{"compound": "LiCu₂F₆", "space_group": "P4₂/mnm", "method": "r2SCAN", "largest on-site spin moment (sphere-integrated) [Bohr magnetons]": 1.07, "energy difference E_non-AM − E_AM between the most stable non-altermagnetic and altermagnetic orders [meV per magnetic atom]": -68}